Calculated properties

## Pd2SnBi (space group Pmmn)
r²SCAN results
σ_abs/V for a small spherical nanoparticle in water at λ = 400–700 nm: 20 μm²/μm³
σ_abs/V for a small spherical nanoparticle in water at λ = 700–1350 nm: 3.0 μm²/μm³

## Ca2MnS3 (space group C2/m), at 4 GPa
GGA-PBEsol results
magnetization M: 0.00 Bohr magnetons per atom

## CsCdUI6 (space group P312)
r²SCAN+U results
magnetization M: 0.33 Bohr magnetons per atom

## InAs/In0.1875Al0.8125As0.4375Sb0.5625 on In0.75Al0.25As(001)
HSE06 + spin-orbit coupling results
CBO (In0.1875Al0.8125As0.4375Sb0.5625 relative to InAs): 1.23 eV
VBO (InAs relative to In0.1875Al0.8125As0.4375Sb0.5625): -0.0377 eV
calculated energy gap of InAs: 0.316 eV
calculated energy gap of In0.1875Al0.8125As0.4375Sb0.5625: 1.51 eV

## ZrNb3B4 (space group Pmm2)
r²SCAN results
Zr-4d N(EF) per eV per Zr atom: 0.33
Nb-4d N(EF) per eV per Nb atom: 0.45
B-2p N(EF) per eV per B atom: 0.048

## Ca4TiTa3N8 (space group R-3m)
r²SCAN results
dNN(Ta–N): 2.15 Å
dNN(Ti–N): 2.17 Å
dNN(Ca–N): 2.42 Å

## Li2NiMn2AlO8 (space group P21)
r²SCAN+U results
K0: 148 GPa

## CaScAg2Pb2 (space group P-3m1), in the unit cell of CaScCu2Pb2
HSE results
minimum optical phonon frequency ω_min at the Γ point (imaginary modes negative): 60.19 cm-1

## Mg2MnTaO6 (space group P21/m)
r²SCAN+U results
energy separation to the next valence band of the same spin: 0.22 eV

## Sc4Bi2AsP (space group P2/m)
r²SCAN results
formation energy per atom: -1.21 eV per atom

## Al4TiO8 (space group C2/m), vanadium-on-titanium substitution, optimal growth conditions for forming the defect
r²SCAN with HSE06 band edges results
energy of formation for net charge +1 with the electron chemical potential at the VBM: -2.05 eV
energy of formation for net charge -1 with the electron chemical potential at the VBM: 3.30 eV

## Li2Mn(SO4)2 (space group P21/c)
r²SCAN+U results
rms vibrational amplitude of lithium along a single axis at T = 0 K: 0.087 Å
rms vibrational amplitude of manganese along a single axis at T = 0 K: 0.047 Å
rms vibrational amplitude of sulfur along a single axis at T = 0 K: 0.043 Å
rms vibrational amplitude of oxygen along a single axis at T = 0 K: 0.064 Å

## CsPr(SeO4)2 (space group P-3)
r²SCAN results
zz component of the Cs electric-field-gradient tensor in its principal axis system: 5.64 ×10²¹ V/m²
η of the EFG at Cs: 0.00
abs(CQ) for Cs: 0.467 MHz
highest nuclear quadrupole resonance frequency of cesium: 0.100 MHz
zz component of the Se electric-field-gradient tensor in its principal axis system: -6.14 ×10²¹ V/m²
η of the EFG at Se: 0.00

## Rh7Ga (space group Fm-3m)
r²SCAN+SOC results
atomic volume: 13.7 Å³/atom

## full-Heusler LiIrGa2
r²SCAN results
Fermi-level DOS including spin-orbit effects: 0.36 per eV per atom

## SrFeF4 (space group I4/mcm)
r²SCAN+U results
hull distance: 58 meV atom⁻¹
D_calc: 4.12 g cm⁻³

## BaAl(BO3)F2 (space group P63/m), electrons
HSE06 + spin-orbit coupling results
max. power factor/τ (T = 300 K): 6.7 ×10¹⁰ W/(m K² s)
max. power factor/τ (T = 600 K): 22 ×10¹⁰ W/(m K² s)
max. power factor/τ (T = 900 K): 35 ×10¹⁰ W/(m K² s)

## Cd2ZnS3 (space group Imm2), S on Zn's site
DD-RSH-CAM results
(3+/2+) thermodynamic transition level above the valence band edge: 0.19 eV
(3+/2+) thermodynamic transition level below the conduction band edge: 2.77 eV
(2+/+) thermodynamic transition level above the valence band edge: 0.61 eV
(2+/+) thermodynamic transition level below the conduction band edge: 2.35 eV
(+/0) thermodynamic transition level above the valence band edge: 1.33 eV
(+/0) thermodynamic transition level below the conduction band edge: 1.63 eV

## Mg2Co (space group Fm-3m), j: 0.44, double counting: fixed, bands: pbesol, kelvin: 600
PBEsol+DMFT at 600 K with J = 0.44 eV and a fixed double counting, paramagnetic results
band gap of the paramagnetic state from DMFT: 0.0 eV
mass enhancement m*/m from DFT+DMFT: 2.29
DMFT-calculated electronic heat capacity coefficient per f.u.: 19.4 mJ/(mol K²)
largest long-lived local moment of the paramagnet along a single axis from dynamical mean-field theory: 0.63 μ_B
maximum root-mean-square z component of the instantaneous local moment in DMFT: 1.24 μ_B

## SrLaAg2Ge2 (space group P-3m1)
r²SCAN results
electronic density of states near the Fermi level (within about 0.2 eV): 0.575 states/eV per atom

## LaGaSe2 (space group Pm)
r²SCAN+rVV10 results
shear modulus G: 40.1 GPa
modulus of elasticity: 99.8 GPa
Poisson ratio: 0.25
D_calc: 6.19 g cm⁻³
B: 64.8 GPa
universal elastic anisotropy (AU): 0.31

## Be2GeSiN4 (space group I-4)
r²SCAN results
calculated lowest direct bandgap: 4.16 eV

## C26H34Cl2N6O4 (space group P-1)
r²SCAN+rVV10 results
electron m* at 6° relative to the a axis: 24 m₀
effective mass of electrons at an angle of 13° to the crystallographic b axis: 38 m₀

## SbO(PO4) (space group Fddd)
r²SCAN results
antimony 5s occupation number per atom: 0.7
normalized first moment of the occupied Sb 5s projected density of states about the VBM: -8.91 eV
antimony 5p occupation number per atom: 1.1
normalized first moment of the occupied Sb 5p projected density of states about the VBM: -5.64 eV
phosphorus 3p occupation number per atom: 1.1
normalized first moment of the occupied P 3p projected density of states about the VBM: -5.10 eV